Au2AgCa6 (Immm) by DFT (r2SCAN) -> silver 4d occupation number per atom 9.9, silver 4d band centre (filled states only, Fermi level at zero) -4.68 eV, gold 5d occupation number per atom 9.8, gold 5d band centre (filled states only, Fermi level at zero) -4.96 eV
MnTaTe2 (P3m1), double counting: fixed, bands: r2scan, kelvin: 600 by r2SCAN+DMFT at 600 K with a fixed double counting, paramagnetic -> gap in the paramagnetic DMFT spectral function 0.0 eV, long-time local moment from DMFT 1.92 Bohr magnetons, instantaneous local moment (DFT+DMFT) 2.55 Bohr magnetons
SbAsP2 (Cm) by r2SCAN+rVV10 and r2SCAN -> mean optical dielectric constant 19.10
Ti8Li5O16 (P-42m), wavelength: 555, thickness: 200 by DFT (r2SCAN) -> a* -3, color coordinate b* 17, CIELAB chroma C*_ab 17, α_sol (flat surface) 58 %, width of the energy window where the principal components of Re ε differ in sign 0.74 eV
Ba2NaKBr6 (R3) by DFT (r2SCAN) -> effective mass of electrons 0.39 m0
GaAlBaSe4 (Ama2) by DFT (PBEsol) -> bulk modulus 30 GPa
MnBaRbO4 (Pnma) by r2SCAN+U -> distance to the convex hull 0.0 meV atom⁻¹, ρ 4.74 g/cm^3
BiInS2, (100)-cut slab, about 12 Å thick (on the ordered crystal's own axes), with Te for the outermost S by hybrid DFT (HSE06) -> average DOS within approximately ±0.2 eV of the Fermi level 0.091 states/eV per atom
C16H13BBrNO2 (P21) by r2SCAN+rVV10 -> E_f -0.2 eV per atom
alluaudite-type NaMn3H2P3O12 by r2SCAN+U -> elastic stiffness constant C11 142 GPa, elastic stiffness constant C12 61.0 GPa, elastic stiffness constant C13 71.5 GPa, elastic stiffness constant C22 175 GPa, elastic stiffness constant C23 68.8 GPa, elastic stiffness constant C33 162 GPa
IrIn6 (P4/mmm) by DFT (r2SCAN) -> optical absorption per unit volume of a small spherical particle in water between 400 and 700 nm 11 μm²/μm³, optical absorption per unit volume of a small spherical particle in water between 700 and 1350 nm 2.3 μm²/μm³
Nb6CuTe (Pm-3), (100) surface by learned potential, on a structure that it relaxed and DFT didn't -> CO adsorption energy from a machine learning potential (structure relaxed with that potential, not DFT) -2.79 eV
RuTaAs (F-43m) by PET-OMAD-S (machine-learned potential) -> volume per atom 17 Å^3/atom
Hg2YTe (Cmcm) by r2SCAN+rVV10 -> bulk modulus 61 GPa
CuLuRbTe3 (Cmcm) by r2SCAN+rVV10 -> real part of the dielectric constant at a wavelength of 633 nm 4.2, imaginary part of the dielectric constant at a wavelength of 633 nm 1.3
In2Si1.3Ge0.7O7 (C2/m), random mixed crystal by hybrid DFT (HSE06) -> theoretical E_g (with SOC) 4.39 eV, theoretical lowest direct bandgap 4.43 eV, theoretical band gap bowing parameter 0.17 eV
Zr3CBiN (P-3m1) by DFT (r2SCAN) -> imaginary part of the interband dielectric function at 0.5 eV 107, imaginary part of the interband dielectric function at 0.75 eV 58, imaginary part of the interband dielectric function at 1 eV 35, imaginary part of the interband dielectric function at 1.25 eV 29, imaginary part of the interband dielectric function at 1.5 eV 28, imaginary part of the interband dielectric function at 2 eV 18
copper germanium telluride (010)/magnesium scandium sulfide (110) stack by r2SCAN+rVV10 with HSE06 band edges (remark: this method failed a lab check: a barrier's change between two metals on one substrate) -> barrier height Φ_Bn 1.17 eV, barrier height Φ_Bp 1.44 eV
BiAgBaSe3 (P21/m), (010) facet, 4.3 Å film by hybrid DFT (HSE06) -> surface electron affinity 2.7 eV
ZnCu2Ir (I4/mmm), on the lattice of IrRh2Zn by hybrid DFT (HSE06) -> theoretical E_gap 0.0 eV
Bi2Pt2ZrMg (I-42d), at 600 K by DFT (r2SCAN) -> ω at 50% κ_ph accumulation (100 nm grains) 43 1/cm, ω at 90% κ_ph accumulation (100 nm grains) 80 1/cm
IrGa2O5 (R-3m) by DFT (r2SCAN) -> E_f -1.4 eV per atom
MgAgYTe3 (P21/m), conduction electrons by HSE06+SOC -> thermoelectric power at 300 K and a carrier density of 1e+18 cm⁻³ -404 μV/K, thermoelectric power at 300 K and a carrier density of 1e+19 cm⁻³ -212 μV/K, thermoelectric power at 300 K and a carrier density of 1e+20 cm⁻³ -64 μV/K
NbMnAl (Imma) by DFT (r2SCAN) -> E_f -0.3 eV per atom